DFT results

According to r2SCAN, CuCo$_5$Ti$_4$ [P4/mmm] has a formation energy of -0.30 eV/atom.
According to r2SCAN, AuCu$_3$Te$_2$ [I4$_1$32] has a formation energy of 0.06 eV/atom.
At the vdW-DF level, Al$_5$Cu$_2$NiRu$_2$ [Cm] (remark: doubtful: it includes the strain energy of another functional's geometry) shows a formation energy of -0.34 eV/atom.
At the r2SCAN level, PtCoLa$_4$ [C2/c] shows a formation energy of -0.42 eV/atom.
According to r2SCAN, GaMn$_2$Hf$_3$N [Fd$\bar{3}$m] has a formation energy of -0.81 eV/atom.
According to r2SCAN, Pt$_9$Mn$_2$Ti [P4/mmm] has a formation energy of -0.66 eV/atom.
At the r2SCAN+U level, V$_6$Ti$_5$O$_{16}$ [R$\bar{3}$m] shows a formation energy of -2.77 eV/atom.
According to r2SCAN, Ag$_4$Ca$_3$Sr$_2$ [P2$_1$/c] has a formation energy of -0.28 eV/atom.
At the revTPSS level, FeSbTe [P21/c] (remark: doubtful: it includes the strain energy of another functional's geometry) shows a formation energy of -0.17 eV/atom.
According to r2SCAN, MoGe [Pnma] has a formation energy of -0.03 eV/atom.
At the r2SCAN level, Cu2TiTe3 [C2/m] shows a formation energy of -0.49 eV/atom.
According to r2SCAN+rVV10, C10H18N2O6Zn2 [P21/c] has a formation energy of -0.52 eV/atom.